Computed values

[DFT-r2SCAN] GeO₈TiZr₂ in Imm2: cell volume V (Z = 2) = 272.5 Å³, volume per atom = 11.35 Å³
[r2SCAN+D4] ordered Au₃Se₀.₅S₁.₅ in P2: cell volume V = 471.8 Å³, number of atoms in the cell = 20, volume per atom = 23.59 Å³
[DFT (LDA)] rock-salt HfC in Fm-3m: cell volume V (Z = 4) = 95.96 Å³, volume per atom = 11.99 Å³
[HISS] BaRuPb2O6 in R-3: cell volume V (hexagonal axes, 30 atoms) = 469.1 Å³
[DFT-PBEsol] Ag₂Sn in R3̄m: cell volume V (hexagonal axes, 9 atoms) = 175.2 Å³, volume per atom = 19.47 Å³
[MACE-MPA-0 (machine-learned potential)] cadmium cyanamide in R3̄m: cell volume V (hexagonal axes) = 165.0 Å³, number of atoms in the cell = 12, volume per atom = 13.75 Å³
[DFT-r2SCAN] cubic rubidium hexaiodopalladate: cell volume V = 1454 Å³, number of formula units Z = 4
[DFT-r2SCAN] TiIn in P4/mmm: cell volume V = 37.95 Å³, number of atoms in the cell = 2, volume per atom = 18.98 Å³